DFT results

With r²SCAN, we obtain for RuSeS (space group P213) (remark: signs depend on the cell's orientation) a piezoelectric stress coefficient (e14) of 0.04 C/m². With GGA-PBEsol, we obtain for GaAl$_{2}$Zr (space group I4/mmm) a lowest optical phonon at the zone centre (negative if imaginary) of 79.25 cm⁻¹. Calculations on Sn on the K site in KSnO$_{5}$P (space group Pna2$_{1}$) (site 4a at 0.13 0.78 0.26, in the growth that favours it most) with r2SCAN with HSE06 band edges (remark: further charges may be stable) yield a formation energy with Fermi level at valence band top (charge +3) of -3.44 eV, a formation energy with Fermi level at valence band top (charge +2) of -3.39 eV and a formation energy with Fermi level at valence band top (charge +1) of -2.67 eV. Calculations on V8Rh (space group I4/mmm) (+2.4% uniaxial strain along [001], other dimensions held) with PET-OMat-S (machine-learned potential) yield an energy relative to the unstrained cell of 6.327 meV/atom and a uniaxial stress, positive in tension of 6.171 GPa. Calculations on AuPdZr$_{4}$ (space group P4/mmm) with r2SCAN+SOC yield a density of states within about 0.4 eV of the Fermi level of 0.605 states/eV per atom. Calculations on a P substitutional on Se in Rb$_{2}$Se$_{2}$ (space group P-62m) (site 2e at 0 0 0.3) with DD-RSH-CAM yield a transition level above valence band (+1/0) of 1.42 eV, a transition level below conduction band (+1/0) of 1.80 eV, a transition level above valence band (0/-1) of 2.54 eV and a transition level below conduction band (0/-1) of 0.69 eV. With r²SCAN, we obtain for CsSeF$_{6}$ (space group R-3m) an energy above hull of 31 meV/atom, a cohesive energy of 3.15 eV/atom and a density of 3.71 g/cm³. Calculations on NbZrSe$_{3}$Te (space group Pm) (+3% biaxial strain in the (001) plane) with rVV10 yield a volume of 27 Å³/atom. With r²SCAN, we obtain for La3IrGa (space group P-1) a resistivity times mean free path along worst axis of 41.3 ×10⁻¹⁶ Ω m². With rMS-RPBEl, we obtain for VTl$_{2}$SCl$_{5}$ (space group I4mm) (on the lattice of Tl2TaSCl5) (remark: doubtful) a hole mass (harmonic mean over directions) of 3.817 m_e. Calculations on GaBr$_{2}$I (space group P-1) (at 8 GPa) with r2SCAN+rVV10 yield a volume of 26 Å³/atom. With r2SCAN and HSE06, we obtain for InGdO$_{3}$ (space group Pnma) a highest polar longitudinal frequency of 648 cm-1. Calculations on SnHgNa$_{2}$S$_{2}$Te$_{2}$ (space group Fmm2) with PET-MAD-S 1.6 (machine-learned potential) yield a lowest optical phonon at the zone centre (negative if imaginary) of 18.64 cm⁻¹. With r²SCAN, we obtain for an In substitutional on Hg in GaHg$_{2}$AgSe$_{4}$ (space group I-42m) (1 in 8) a substitution energy of -0.4 eV. With r²SCAN, we obtain for YAuAl2 (space group Cmcm) a wavelength (dip in reflectance) of 720 nm and a reflectance (dip in reflectance) of 53 %. With r²SCAN, we obtain for Be$_{4}$Si$_{2}$O$_{9}$H$_{2}$ (space group Cmc2$_{1}$) an electron Frohlich coupling of 1.58, an electron polaron binding of 188 meV, an electron polaron mass of 0.71 m_e, a hole Frohlich coupling of 5.99 and a mean longitudinal polar phonon of 117 meV. With r2SCAN+U, we obtain for Sn$_{2}$FeMgO$_{6}$ (space group P1) a vibrational free energy (50 K) of 67 meV/atom, a vibrational free energy (100 K) of 66 meV/atom, a vibrational free energy (200 K) of 58 meV/atom, a vibrational free energy (298 K) of 44 meV/atom, a vibrational free energy (600 K) of -38 meV/atom and a vibrational free energy (1000 K) of -201 meV/atom. Calculations on a cubic ZrRu(110)/tetragonal MnPt(110) junction with r2SCAN+rVV10 yield a work of separation of 4.17 J/m², a shortest distance across of 2.69 Å and a contact potential of -0.254 eV. With r²SCAN, we obtain for Ga$_{2}$NiSr (space group Cmcm) a permittivity at 633 nm (ε1) of -4.1 and a permittivity at 633 nm (ε2) of 9.1. Calculations on PtCuAsO$_{6}$ (space group C2/c) with r2SCAN+U yield a net magnetic moment of 0.2 μB/atom. With r2SCAN+rVV10, we obtain for C$_{20}$H$_{32}$Ag$_{2}$N$_{6}$O$_{6}$P$_{2}$ (space group P-1) a volume of 9 Å³/atom. With r2SCAN+U shifted to the HSE06 gap, we obtain for n = 3 Ruddlesden-Popper Mn$_{3}$Ca$_{4}$O$_{10}$ a theoretical onset above band gap of 0.13 eV, an onset of direct absorption at 10 per μm of 2.95 eV, a direct absorption at 589 nm of 0.00 per μm and an efficiency of an ideal solar cell 0.5 μm thick by direct absorption of 8.4 %. With r²SCAN, we obtain for ordered Mg$_{2.75}$Zn$_{2.25}$Cu (space group Cmmm) an electrons per atom (filled shells, Cu 3d) of 9.9, a band centre from the Fermi level (filled shells, Cu 3d) of -3.50 eV, an electrons per atom (filled shells, Zn 3d) of 10 and a band centre from the Fermi level (filled shells, Zn 3d) of -7.58 eV. Calculations on NbRhSrKO$_{6}$ (space group Fdd2) (j: 0.2, double counting: following, bands: pbesol, kelvin: 600) with PBEsol+DMFT at 600 K with J = 0.2 eV, paramagnetic yield a paramagnet's gap by DMFT of 0.0 eV, a mass enhancement by DMFT of 1.56, an electronic heat capacity coefficient γ by DMFT, per formula unit of 25.7 mJ/(mol K²), a paramagnet's largest lasting local moment along one axis by DMFT of 0.44 μB and a largest instantaneous local moment along one axis by DMFT of 1.32 μB. Calculations on BeK$_{2}$SiSe$_{4}$ (space group Fddd) with r2SCAN+rVV10 yield an energy above hull of 34 meV/atom, a cohesive energy of 3.72 eV/atom and a density of 3.29 g/cm³. Calculations on Pd$_{8}$Si$_{2}$Sb (space group C2/m) with r²SCAN yield a resistivity times mean free path along worst axis of 16.2 ×10⁻¹⁶ Ω m². Calculations on the (111) surface of La2MgPtO6 (space group P21/c) (ending in O over 3 O) with r²SCAN yield a surface energy of 1.5 J/m2. With r2SCAN+rVV10, we obtain for amorphous Ga64In36 oxide (remark: a learned potential made the glass) an electronic dielectric constant of 3.93 and a static dielectric constant of 13.1. With r2SCAN+rVV10, we obtain for NpBi$_{2}$Cs$_{2}$S$_{6}$ (space group C2/m) an electron density of states mass of 13 m_e, an effective density of conduction states at 300 K of 1.2e+21 per cm³, a distance to the next conduction band of its spin of 0.00 eV, a hole mass of 17 m_e, a hole density of states mass of 9.9 m_e and an effective density of valence states at 300 K of 7.8e+20 per cm³. Calculations on NaLi5Sn4 (space group R3m) with r²SCAN yield an absorption of a small sphere in water (400 to 700 nm) of 12 μm²/μm³ and an absorption of a small sphere in water (700 to 1350 nm) of 8.7 μm²/μm³. Calculations on Ba2PtSb2 (space group C2/m) with r2SCAN+rVV10 yield a states at Fermi level with spin-orbit coupling of 0.37 per eV per atom. With r2SCAN+rVV10, we obtain for Sr2ZnAs2 (space group Cmc21) (remark: without LO-TO splitting) a highest zone-center phonon frequency of 195 cm-1.